compound, space group, functional, result
Ta₃Co₂Cu, #123, r²SCAN, cell volume V (6 atoms) 84.89 Å³; volume per atom 14.15 Å³
ZrMoN, #157, r²SCAN, cell volume V 124.0 Å³; number of formula units Z 3
LaLuO3, P3m1, TPSS, cell volume V 72.52 Å³; number of atoms in the cell 5
CuWF₈, #4, r2SCAN+rVV10, cell volume V 1066 Å³; number of formula units Z 8; volume per atom 13.33 Å³
TaPd, #221, HSE, cell volume V 33.08 Å³; number of atoms in the cell 2
Ba₃As₂Sb, #189, BEEF-vdW, cell volume V 477.1 Å³; number of formula units Z 2; volume per atom 39.76 Å³
CSi₇, #38, GGA-PBEsol, cell volume V 277.6 Å³; number of formula units Z 2
TiTaMoAl, #99, PET-MAD-S 1.6 (machine-learned potential), cell volume V 65.49 Å³; number of atoms in the cell 4
TiWAl, #194, HISS, cell volume V (Z = 2) 91.68 Å³
BaPt(CN)₄, #123, r2SCAN+rVV10, cell volume V (10 atoms) 209.9 Å³
PbGe₉, #160, SCAN, "cell volume V (hexagonal axes, 30 atoms) 739.0 Å³"
In₂GaPAs₂, #6, r²SCAN, cell volume V 306.8 Å³; number of formula units Z 2